First-principles data

MoRu₃ (#187) | DFT-r2SCAN | plasma energy: 7.1 eV | root mean square Fermi speed: 0.53 ×10⁶ m/s | coupling weighted logarithmic mean phonon energy: 19 meV | coupling weighted root mean square phonon energy: 21 meV | lambda times mean square phonon energy: 360 meV² | phonon energy below which half of lambda lies: 20 meV
orthorhombic CaSiN₂ | DFT-r2SCAN | energy of formation: -1.43 eV/atom
YMgCo₂Ge₂ (#164) | DFT-r2SCAN | field gradient Vzz (Y): -2.36 ×10²¹ V/m² | field gradient's asymmetry (Y): 0.00 | field gradient Vzz (Mg): 1.26 ×10²¹ V/m² | field gradient's asymmetry (Mg): 0.00 | quadrupole coupling size (Mg): 6.08 MHz | highest NQR line (Mg): 1.82 MHz
LiIrBi₂O₆ (#146), substitutional antimony impurity at the bismuth site (site 2 of 2), on 1 of 6 sublattice sites | DFT-PBEsol | density of states within about 0.4 eV of the Fermi level: 0.432 states/eV per atom
Er₃Al₅O₁₂ garnet | BLYP | energy of formation: -3.47 eV/atom
Cu₂ZnSnSe₂S₂ (#42), m/n superlattice, m = 1, n = 1 | TM (remark: doubtful: the gap is so narrow that the bands may be crossed or inverted) | calculated band gap: 0.03 eV
NaSc₂F₇ (#65) | DFT-r2SCAN | energy of formation: -3.98 eV/atom
Mg2GdAg (I4/mmm) | DFT-PBEsol | volume: 21.4 Å³/atom